Compound; Space group; Theory; Unit cell volume (40 atoms) [Å³]; Volume per atom [Å³]
cubic SnSc₆SiO₂; #225; r2SCAN; 667.8; 16.69